Simulation summary

r²SCAN predicts that the (010) surface of Cu2ZnGeTe2S2 (P1) has a surface energy σ of 0.4 J/m².

r²SCAN predicts that the (10$\bar{1}$) Sr$_3$Si$_4$P$_6$ surface (P2$_1$/m) (SrSi-terminated, with 2 P beneath) has a surface energy σ of 0.7 J/m².

r²SCAN predicts that the (112) surface of MnB4 (P42/nmc) has a surface energy σ of 0.5 J/m².

r²SCAN predicts that the (010) Sr$_8$InSn$_7$O$_{24}$ surface (P$\bar{1}$) has a surface energy σ of 1.2 J/m².

r²SCAN predicts that the (010) face of rankinite (tricalcium disilicate) (Ca-terminated, with Ca, Ca and 3 O beneath) has a surface energy σ of 0.9 J/m².

sX-LDA gives the (10$\bar{1}$0) ZnPbF$_6$ surface (R$\bar{3}$) (4.6 Å thin film) (remark: doubtful: it includes the strain energy of another functional's geometry) a surface energy σ of 0.7 J/m².